ZnV2O4 in No. 8; DFT (r2SCAN); mean field temperature: 300 K
Tl3NdSb2Se6 in C2/m; r2SCAN+rVV10; electron mass (at 7° from [10−1]): 0.12 m_e; electron mass (along b): 0.31 m_e; electron mass (at 13° from [101]): 0.32 m_e